Computed values

Within r2SCANh, KNa$_2$BP$_2$ (C2/m, monoclinic) is found to have a conventional cell volume (Z = 2) of 304.8 Å³ and a volume per atom of 25.40 Å³.

Cs2Cu3FeO4 (Ibam) was studied in PBE+U, where its volume of the conventional unit cell equals 674.8 Å³ and its number of formula units Z equals 4.